DFT results

Compound	Symmetry	Theory	Remark	Result
C22H20N2O3	P1	r2SCAN+rVV10	-	electrons per atom (filled shells, C 2p) 2.8; band centre from the valence band top (filled shells, C 2p) -5.01 eV; electrons per atom (filled shells, H 1s) 0.7; band centre from the valence band top (filled shells, H 1s) -5.93 eV; electrons per atom (filled shells, O 2p) 4.3; band centre from the valence band top (filled shells, O 2p) -4.58 eV
InGeNbO6	P42nm	r2SCAN	signs depend on the cell's orientation	second-harmonic coefficient (d33) -8.31 pm/V; second-harmonic coefficient (d31) 0.68 pm/V
MgCdSi2P4	I-4	HISS	-	lowest optical phonon at the zone centre (negative if imaginary) 99.54 cm⁻¹
Mg2AlSbN4	I-4	r2SCAN+rVV10	-	magnetic moment 0.00 μB/atom